First-principles data

GaCoMg [Pmmm] by r2SCAN -> ΔH$_{f}$ -0.1 eV/atom
Ga$_{3}$In$_{3}$TeSe$_{5}$Cl$_{6}$ [P$\bar{1}$] by HSE06 -> ΔH$_{f}$ -0.9 eV/atom
HfTi3Ru2Pt2Sb4 [C2] by HSE06 -> ΔH$_{f}$ -1.0 eV/atom
L12 Pt$_{3}$Pd by r2SCAN -> ΔH$_{f}$ 0.0 eV/atom
SnCdPb$_{3}$Te$_{5}$ [R3m] by SG4 (remark: doubtful: it includes the strain energy of another functional's geometry) -> ΔH$_{f}$ -0.3 eV/atom
Co$_{5}$Ti$_{4}$Sc [P4/mmm] by r2SCAN -> ΔH$_{f}$ -0.4 eV/atom
RuV$_{2}$Ti [F$\bar{4}$3m] by LAK -> ΔH$_{f}$ -0.3 eV/atom
GaZnTi$_{6}$ [Pm$\bar{3}$] by r2SCAN -> ΔH$_{f}$ -0.2 eV/atom